DFT results

Within r2SCAN, Ti₄Zn₃Sn intermetallic (Pmma) is found to have a mean Bader basin volume (Ti) of 12.6 Å³, a mean Bader basin volume (Zn) of 18.4 Å³ and a mean Bader basin volume (Sn) of 25.1 Å³.

Within r2SCAN, RbGaSe₂O₈ (C2/m) is found to have a mean Bader basin volume (Rb) of 26.5 Å³, a mean Bader basin volume (Ga) of 6.8 Å³, a mean Bader basin volume (Se) of 8.3 Å³ and a mean Bader basin volume (O) of 15.8 Å³.